Calculated properties

With HSE, we obtain for Ag replacing Al in amorphous O-Al (40 at.% Al, balance O) (remark: this method missed its lab check; a learned potential made the glass) a σ[ε_vert(0→-1) − E_VBM] over sites of 0.52 eV, a σ[ε_vert(-1→0) − E_VBM] over sites of 0.51 eV, a σ[ε_vert(-1→-2) − E_VBM] over sites of 0.65 eV and a σ[ε_vert(-2→-1) − E_VBM] over sites of 0.33 eV.

Calculations on Nb replacing Al in amorphous O-Al-Mg (28.6 at.% Al and 14.3 at.% Mg, balance O) with HSE (remark: this method missed its lab check; a learned potential made the glass) yield a σ[ε_vert(+2→+1) − E_VBM] over sites of 0.21 eV, a σ[ε_vert(+1→+2) − E_VBM] over sites of 0.15 eV, a σ[ε_vert(0→+1) − E_VBM] over sites of 0.61 eV and a σ[ε_vert(-1→0) − E_VBM] over sites of 0.46 eV.